Calculated properties

AsSe2 (C2, #5), Sb-on-Se substitution, site 4c at 0.03 0.28 0.93 by DD-RSH-CAM -> transition level above valence band (+1/0) 0.61 eV, transition level below conduction band (+1/0) 1.22 eV, transition level above valence band (0/-1) 0.81 eV, transition level below conduction band (0/-1) 1.01 eV
intermetallic Zr3Al (Pm-3m, #221) by DFT (r2SCAN) -> unscreened plasma energy of free electrons 3.71 eV, lowest plasmon 16.14 eV, sunlight absorbed by an opaque piece 38 %, daylight through a 10 nm film 18 %, mean interband ε2 from 800 to 2500 nm 50
Na3Mn2ThSe6 (C2/m) by DFT (r2SCAN) -> sizes of spin moments (with spin-orbit coupling, Mn) 4.26 μB, net spin moment (with spin-orbit coupling) 9.00 μB per formula unit
geikielite (MgTiO3) (R-3, #148) by DFT (r2SCAN) -> density 3.90 g/cm³, energy above competing phases -20 meV/atom, cohesive energy 6.22 eV/atom [experiment: density = 3.91 g/cm³ (hexagonal)]
Na2ZnGe (Cmcm), holes by r2SCAN + SOC (remark: The undoped crystal's own electrons and holes change the coefficient by 10 μV/K or more up to 10²⁰ per cm³ at 300 K, up to 10²⁰ at 600 K and up to 10²⁰ at 900 K, and the second set's often at heavier doping and lower temperature too. Those values, of which some even have their sign reversed, hang on the overlap, and on giving electrons and holes the same relaxation time. r2SCAN can close a real gap. HSE06 gives these bands no gap) -> Seebeck coefficient at 300 K (doping 1e+18 per cm³) -35 μV/K, Seebeck coefficient at 300 K (doping 1e+19 per cm³) -32 μV/K, Seebeck coefficient at 300 K (doping 1e+20 per cm³) -1 μV/K, Seebeck coefficient at 300 K (doping 1e+21 per cm³) 25 μV/K
gallium telluride Ga7Te10 (R32, #155) by r2SCAN+rVV10 -> highest phonon frequency 255 cm-1, mean phonon frequency 127 cm-1, Debye temperature of the mean phonon frequency 244 K, widest phonon gap 14 cm-1, zero point energy 23.6 meV/atom, isochoric specific heat at 298 K 0.231 J/(g K)
intermetallic Ti2NiZn2 (P4/nmm, #129) by DFT (r2SCAN) -> formation energy -0.27 eV/atom
In (101) on top of B-ended aluminium diboride-type ScB2 (0001) by r2SCAN+rVV10 -> work of separation 2.46 J/m², work of adhesion (at most twice the metal's surface energy) 1.03 J/m², contact angle 0 degrees, spacing 2.17 Å